Computed values

At the GGA-PBE level, hcp Ti shows an average DOS within approximately ±0.2 eV of the Fermi level of 1.093 states/eV per atom and a mean Fermi velocity ⟨vF⟩ of 2.715 10⁵ m/s. At the r²SCAN level, the Ba-Ir-Al compound BaIr2Al2 (space group P4/nmm) shows a magnetic moment of 0.00 μ_B/atom. According to r²SCAN, Gd2CI (space group P63/mmc) has a magnetic moment of 3.69 μ_B/atom. According to PBE+D3, a sheet of 2H-SnS2 (space group P-3m1) (2 layers) has an energy of cleavage of 0.34 J m-2. At the r2SCAN+D4 level, Hg2SCN (space group C2/m) shows a magnetic moment of 0.00 μ_B/atom. At the r2SCAN+rVV10 level, NaAgHgO2 (sodium silver mercury oxide) (space group Cc) shows a volumetric mass density of 7.73 g/cm³ and a crystal binding energy relative to isolated atoms of 2.86 eV per atom. According to GGA-PBEsol, Hf3ZrC4 (hafnium zirconium carbide) (space group Pm-3m) has a bulk modulus B0 of 251 GPa. According to r²SCAN, LiTl2ScCl6 (lithium thallium scandium chloride) (space group R-3) has a maximum zone-center phonon frequency without the nonanalytic correction of 307 cm^-1. At the DD-r2SCANH with spin-orbit coupling level, K2TlCl3 (potassium thallium chloride) (space group P4/mmm) shows a calculated energy gap of 5.40 eV. According to PBEsol with the coupling to phonons, Ti2HgC (titanium mercury carbide) (space group P63/mmc) has a γ of 5.14 mJ/(mol K²). According to PET-OMat-S (machine-learned potential), C15 ZrMo2 ((001) biaxial strain, ε = +1.2%) has a ΔE vs. the undeformed cell of 3.569 meV/atom and an avg. in-plane stress (+ = tension) of 2.552 GPa. At the r²SCAN level, TlAgTe (thallium silver telluride) (space group Pnma) shows a static dielectric constant κ of 41.4.